First-principles data

With PET-OMat-S (machine-learned potential), we obtain for a neutral vacant calcium site in tetragonal Ca2Zn4Ga3Si (P-4m2) (vs. pure elements, 30 atoms/cell) a formation energy E_f of 2.69 eV. Calculations on a neutral vacant copper site in monoclinic CuAlOSe (P21/c) (in the copper-rich limit) with r2SCAN yield a formation energy E_f of 0.11 eV. With BEEF-vdW, we obtain for a neutral vacant bismuth site in cubic Ti6InBi (Pm-3) (vs. pure elements, 32 atoms/cell) (remark: doubtful: it includes the strain energy of another functional's geometry) a formation energy E_f of 3.17 eV. With r2SCAN+SOC, we obtain for a neutral vacant palladium site (site 5 of 5) in tetragonal Pd14AuBi (P4/mmm) (vs. pure elements, 32 atoms/cell) (remark: doubtful: it includes the strain energy of another functional's geometry) a formation energy E_f of 1.04 eV. Calculations on a neutral vacant beryllium site in orthorhombic Be2PN3 (Cmc21) (in the beryllium-rich limit) with r2SCAN yield a formation energy E_f of 6.96 eV. With HSE06, we obtain for a neutral vacant molybdenum site in hexagonal TaMo2CN2 (P-6m2) (vs. pure elements, 24 atoms/cell) (remark: doubtful: it includes the strain energy of another functional's geometry) a formation energy E_f of 3.79 eV. Calculations on a neutral Sn vacancy (10-fold site) in MgYSn2 (I-42m) (32-atom cell, from the pure elements) with PET-OMAD-S (machine-learned potential) yield a formation energy E_f of 1.93 eV. With GAM, we obtain for a neutral vacant iridium site (13-fold site) in tetragonal Ti2Ir6B (P4/mmm) (vs. pure elements, 36 atoms/cell) (remark: doubtful: it includes the strain energy of another functional's geometry) a formation energy E_f of 2.42 eV. Calculations on a neutral tantalum antisite on the niobium site (site 3 of 3) in triclinic Ta8Nb5 (P-1) (tantalum-rich, 26 atoms/cell) with r2SCAN+D3(BJ) (remark: doubtful: it includes the strain energy of another functional's geometry) yield a formation energy E_f of 0.03 eV. With r2SCAN, we obtain for a neutral Al interstitial in Sr4MoAlO8 (Cmmm) (28-atom cell, from the pure elements) a formation energy E_f of 1.41 eV. Calculations on a neutral vacant indium site (site 2 of 3) in tetragonal PdIn6 (P4/mmm) (palladium-rich, 28 atoms/cell) with r2SCAN-L (remark: doubtful: it includes the strain energy of another functional's geometry) yield a formation energy E_f of 0.04 eV. Calculations on a neutral vacant oxygen site in rhombohedral Ca4IrO6 (R-3c) (in the oxygen-rich limit) with r2SCAN yield a formation energy E_f of 4.04 eV. With vdW-DF-cx, we obtain for a neutral Al vacancy (4-fold site) in ScNi2Al3 (P63/mmc) (48-atom cell, from the pure elements) (remark: doubtful: it includes the strain energy of another functional's geometry) a formation energy E_f of 1.80 eV. Calculations on a neutral palladium antisite on the magnesium site in tetragonal MgPd4Zn3 (P4/mmm) (vs. pure elements, 32 atoms/cell) with PBEsol yield a formation energy E_f of 1.04 eV. Calculations on a neutral Zr vacancy in ZrNi4Sn (F-43m) (Zr-rich) with r2SCAN yield a formation energy E_f of 1.85 eV. With r2SCAN, we obtain for a neutral tantalum antisite on the manganese site (6-fold site) in rhombohedral Mn2InTaO6 (R3) (vs. pure elements, 40 atoms/cell) a formation energy E_f of 1.93 eV. With r2SCAN+rVV10, we obtain for a neutral V vacancy in patronite VS4 (C2/c) (V-rich) a formation energy E_f of 4.29 eV. With PBEsol, we obtain for a neutral O vacancy (site 8 of 9) in La5LuO9 (P3m1) (45-atom cell, from the pure elements) a formation energy E_f of 6.64 eV. With PBEsol, we obtain for a neutral Ge-on-V antisite in SrGeV2O8 (P-3) (36-atom cell, from the pure elements) a formation energy E_f of 5.22 eV. Calculations on a neutral vacant carbon site in trigonal Ti3CAsN (P-3m1) (vs. pure elements, 48 atoms/cell) with MACE-MPA-0 (machine-learned potential) yield a formation energy E_f of 2.11 eV. Calculations on a neutral C interstitial in Sc3CoAl3Sn2 (P31m) (27-atom cell, from the pure elements) with r2SCAN+rVV10 yield a formation energy E_f of 0.51 eV. With r2SCAN, we obtain for a neutral vacant platinum site in orthorhombic Ti3Pt5 (Ibam) (at (0, 0.24, 0.25), Wyckoff 8g, in the Pt-rich regime) a formation energy E_f of 2.42 eV. Calculations on a neutral La interstitial in LaNiGe (P4/nmm) (24-atom cell, from the pure elements) with vdW-DF-C09 (remark: doubtful: it includes the strain energy of another functional's geometry) yield a formation energy E_f of 2.03 eV. With r2SCAN, we obtain for a neutral B vacancy in LiEu4B3N6 (Im-3m) (B-rich) a formation energy E_f of 3.73 eV.